Calculated properties

Calculations on Hf6CoSn2 (P-62m) with r²SCAN yield a color coordinate L* of 76, a colour parameter a* of 0.00, a b* value of 5 and a C* value in CIELAB color space of 5.
Calculations on NbGe2(10-10) grown on AlP(110) with r²SCAN+rVV10 yield a minimum interfacial distance of 2.39 Å and an interface dipole Δ of -0.984 eV.